## ScNi [Pm-3m]
r²SCAN results
width of the photon-energy interval showing hyperbolic behaviour: 0.00 eV
C*ab: 8
L* value: 64
a* (+ red, − green): 7
CIE b*: -4
minimum ħω_p over polarizations: 6.58 eV

## CrGeSe3 [R-3]
r2SCAN+rVV10 results
volume per atom: 22 Å3/atom

## ZnInGaO4 [P2/m]
r²SCAN results
net spin moment: 0.0 μ_B/atom

## Tl2Pa2Se5 [Cmce]
r2SCAN+rVV10 results
E above hull: 7 meV atom⁻¹
cohesive energy (E_coh): 4.81 eV per atom
density: 8.38 g/cm³
heat of formation with spin-orbit effects included: -1.230 eV per atom

## CdSc2Se4 [Fd-3m], Se on Cd's site, in the growth that favours it most
r2SCAN+rVV10 with HSE06 band edges results
remark: further charges may be stable
defect formation energy with EF halfway between the VBM and CBM: 1.18 eV

## Ti4Fe [I4/m], P = 12 GPa
HSE results
remark: without LO-TO splitting
ω_max(Γ): 336 cm^-1

## Cu3TaSe2S2 [Cmm2]
r²SCAN results
density: 5.68 g/cm³
energy relative to the most stable decomposition products: -2 meV atom⁻¹
cohesive energy (E_coh): 4.49 eV per atom

## KMgAs [P4/nmm]
r2SCAN+rVV10 shifted to the HSE06 gap results
RI (long-wavelength limit): 2.52
high-frequency dielectric constant ε∞: 6.35
optical constant n at 589 nm: 2.89
Δn(λ → ∞): 0.042
birefringence (λ = 589 nm): 0.154
direct absorption onset at α = 1 μm⁻¹: 2.10 eV